First-principles data

hybrid DFT (HSE06) predicts that GaSiP [P21] has an atomic volume of 21.9 Å3/atom.

DFT (PBEsol) gives Ba2Cl3F [Pn-3m] (remark: doubtful: the cell and its end members may not have kept one structure) an enthalpy of mixing ΔH_mix from the Fm-3m end members BaF2 and BaCl2 of 121.4 meV atom⁻¹.

DFT (PBE) gives the (111) face of B2 RhY [Pm-3m] a surface energy σ of 1.39 J/m2.

DFT (PBE) predicts that Cs2AgAlF6 [Fm-3m] has a ν (Hill average) of 0.391, a polycrystalline longitudinal sound velocity of 3.270 km/s, a transverse sound velocity vt of the polycrystalline aggregate of 1.385 km/s and a θD from elastic constants of 180.5 K.

DFT (PBE) predicts that Li2CoSn [F-43m] has a density of 5.44 g/cm^3, an energy above the convex hull of competing phases of 125 meV atom⁻¹, an E_coh of 3.02 eV/atom and a DOS at the Fermi level of 0.72 per eV per atom.

revPBE predicts that In2AlN3 [P-3m1] (+1.2% uniaxial strain along [0001]) (remark: doubtful) has a hole effective mass (harmonic mean over directions) of 0.685 m0.

r²SCAN+rVV10 with independent particles and HSE06's gap, where absorption reaches 1 per μm predicts that LiAgSn2Te3 [R3m] (gap: HSE06, wavelength: 589, thickness: 500) has a photon energy at α = 1 × 10⁴ cm⁻¹ of 1.05 eV.

DFT (r2SCAN) gives Ge3O8Si [P21/c] an atomic volume of 8.9 Å3/atom.

hybrid DFT (HSE06) gives CuLiSe [P42/mmc] a theoretical Eg^dir of 1.23 eV and a density of 4.92 g/cm^3.

DFT (r2SCAN) gives full-Heusler Co2ZrGa [Fm-3m] a largest atom-resolved magnetic moment of 1.29 Bohr magnetons, a μ_0M_s of 0.00 T, a Fermi-level spin polarization magnitude of 0.0 % and an energy gain of the FM state over the most stable alternative spin configuration of -71 meV per magnetic atom.

DFT (r2SCAN) gives LaCeNi4As4 [P4/mmm] a density of 7.95 g/cm^3, an energy above the convex hull of competing phases of 36 meV atom⁻¹, an E_coh of 4.67 eV/atom and a DOS at the Fermi level of 0.74 per eV per atom.

DFT (r2SCAN) gives Ag3NaO4 [C2/m] a density of 6.31 g/cm^3 and an E_coh of 3.08 eV/atom.

DFT (r2SCAN) predicts that a neutral vacant Nb site (site 2 of 2) in Nb2O8TaV [Cmm2] (calculated in a cell of 24 atoms) has a density of states within about 0.4 eV of the Fermi energy of 0.201 states/eV per atom, an electron spin polarization in an energy window around EF of 78.77 %, a net spin magnetisation per cell of 3 Bohr magnetons and a highest spin magnetic moment among all atomic sites of 1.175 Bohr magnetons.

DFT (PBEsol) gives hexagonal close-packed metallic silver (uniaxial strain ∥ [1-100]: +3%) an electrical resistivity at 300 K of 2.0 μΩ·cm. In the lab, unstrained Ag (cubic, Fm-3m) shows a resistivity of 1.59 μΩ cm (293 K).

HSE06@PBE predicts that potassium bromide [Fm-3m] (using the KI cell parameters) has a theoretical band gap Eg of 5.09 eV. As measured, unstrained KBr (Fm-3m) has a band gap of 7.4 eV.

DFT (PBEsol) predicts that CHf4N3 [Pm-3m] (+0.5% (001) biaxial strain) has a density of states within about 0.2 eV of the Fermi energy of 0.271 states/eV per atom, an energy relative to the unstrained structure of 1.054 meV atom⁻¹ and an average in-plane stress (σxx + σyy)/2 (tensile > 0) of 3.305 GPa.

DFT (PBE) predicts that LiNaS [F-43m] has a transverse sound velocity vt of the polycrystalline aggregate of 2.600 km/s and a θD from elastic constants of 320.3 K.

DFT (PBE) gives C2NbW [Pmm2] a theoretical band gap Eg of 0.00 eV.

DFT (r2SCAN) gives BaH8Ru [I-4m2] a density of 3.92 g/cm^3 and an energy above the convex hull of competing phases of -27 meV atom⁻¹.

DFT (PBEsol) predicts that TiSiS [I4/mmm] has a heat of formation of -1.00 eV/atom.

DFT (r2SCAN) gives Al5Pt3Si [P3m1] a magnetization M of 0.00 μB/atom.

r²SCAN+rVV10 predicts that AgBiCs2F6 [Fm-3m] has a heat of formation of -2.52 eV/atom.

DFT (PBEsol) gives Zn2SeTe [P-4m2] (+3% uniaxial strain along [001]) an atomic volume of 25.3 Å3/atom.

DFT (PBEsol) predicts that Fe2Th [Fd-3m] (under 12 GPa) has a theoretical band gap Eg of 0.00 eV.

DFT (PBE) predicts that CoRuSi2 [P4/mmm] has an atomic volume of 11.8 Å3/atom.

DFT (PBE) predicts that a sheet of Hf2S6Zr (under an in-plane biaxial strain of -0.75%) has an EA of 5.21 eV.

VASP (PBE+U) gives As in Al22Ga14N36 a trap level above the valence band edge of 0.5771 eV, a hole capture barrier of 0.0524 eV and a base-10 logarithm of the hole capture coefficient of -6.69 cm³/s.

DFT (r2SCAN) gives F4HgRb2 [P4/mmm] a density of 5.82 g/cm^3 and an E_coh of 3.13 eV/atom.

DFT (r2SCAN) predicts that KAlSi2O6 [P1] has a magnetization M of 0.00 μB/atom.

DFT (r2SCAN) gives FLiNa6Se3 [P63mc] a theoretical Eg^dir of 2.11 eV.

HSE06+D3 predicts that vacancy-ordered double perovskite cesium palladium(IV) bromide has an atomic volume of 32.1 Å3/atom.

hybrid DFT (HSE06) gives Tl3BO3 [P63/m] a theoretical band gap Eg of 2.07 eV.